Task: estimate the r²SCAN result for Li2PtGe in F-43m.
Answer: unit cell volume (16 atoms) 215.8 Å³

Task: estimate the GGA-PBEsol result for P2O2Se in I4/mmm.
Answer: unit cell volume (Z = 2) 122.1 Å³ and volume per atom 12.21 Å³

Task: estimate the GGA-PBE result for tetragonal C2GaSc2 in I4/mmm, #139.
Answer: unit cell volume (Z = 2) 138.6 Å³

Q: What does rev-vdW-DF2 give for rhombohedral C2Ge2Si3Sn in R3m, #160?
A: The unit cell volume (hexagonal axes) is 387.9 Å³, the number of formula units Z is 3 and the volume per atom is 16.16 Å³.

Task: estimate the r²SCAN result for hexagonal B4Fe11Ho3 in P6/mmm, #191.
Answer: unit cell volume 226.6 Å³ and number of atoms in the cell 18

Q: What does HSE12s give for orthorhombic V3Zn in Cmmm, #65?
A: The unit cell volume is 106.1 Å³ and the number of formula units Z is 2.

Task: estimate the PBE+D3(BJ) result for α-Bi2O5Se in Aem2, #39.
Answer: unit cell volume 1033 Å³ and number of atoms in the cell 64

Q: What does GGA-PBE give for orthorhombic Au4HfSi4V2 in Immm, #71?
A: The unit cell volume is 366.7 Å³ and the number of atoms in the cell is 22.